First-principles data

According to r2SCAN, amorphous Si74Sc26 oxide (remark: a learned potential made the glass) has an energy of formation of -3.076 eV atom⁻¹. At the r2SCAN level, a-(SiO2)0.573(La2O3)0.22(SrO)0.11(TiO2)0.098 (remark: a learned potential made the glass) shows an energy of formation of -3.299 eV atom⁻¹. At the r2SCAN+D3 level, amorphous As50Ga5Se23.4S21.6 (remark: a learned potential made the glass) shows an energy of formation of -0.071 eV atom⁻¹.